Simulation summary

1. a-Ga0.5Si0.5O1.07N0.46 in contact with 4H-SiC: r2SCAN with hybrid band edges (remark: a learned potential made the glass; this method failed a lab check: barrier for electrons) electron barrier 0.745 eV
2. Y3Ga5O12 (Ia-3d): r²SCAN energy of formation -2.82 eV/atom
3. V2TiO4 (C2/m, #12): r2SCAN+U volume 10.6 Å³/atom
4. VCuAgO4 (I-4, #82): r²SCAN energy above hull 59 meV/atom, cohesive energy 4.74 eV/atom, density 4.94 g/cm³
5. L21 InAg2Pr: r²SCAN density 8.66 g/cm³, energy above competing phases -6 meV/atom, states at Fermi level 0.32 per eV per atom
6. a-Sb9Se91: r2SCAN+rVV10 (remark: a learned potential made the glass) harmonic heat capacity (100 K) 0.223 J/(g K), harmonic heat capacity (150 K) 0.258 J/(g K), harmonic heat capacity (200 K) 0.275 J/(g K), harmonic heat capacity (250 K) 0.284 J/(g K), harmonic heat capacity (300 K) 0.289 J/(g K), harmonic heat capacity (400 K) 0.294 J/(g K)
7. Ni4PdW (F-43m, #216): SevenNet-0 (machine-learned potential) bulk modulus 215 GPa
8. film of Rh2Si on Si (001), with segregated Ge: r2SCAN with HSE06 band edges (remark: this method failed its lab check) electron barrier 0.63 eV, hole barrier 0.49 eV
9. NiLaSb (F-43m, #216): r²SCAN bulk modulus 84 GPa
10. PdAcTeO6 (P-31c, #163): r²SCAN quadrupole coupling size (O) 7.26 MHz, highest NQR line (O) 2.04 MHz
11. low-temperature Sn2Ni3: r²SCAN density 9.25 g/cm³, energy above competing phases -15 meV/atom, cohesive energy 4.31 eV/atom, states at Fermi level 0.58 per eV per atom
12. La3NTeSe (P21/m): PBEsol density of states within about 0.4 eV of the Fermi level 0.483 states/eV per atom, shear modulus (Hill average) 27.19 GPa, Young's modulus (Hill average) 68.73 GPa, Poisson's ratio (Hill average) 0.264, longitudinal speed of sound in a polycrystal 3.764 km/s, transverse speed of sound in a polycrystal 2.131 km/s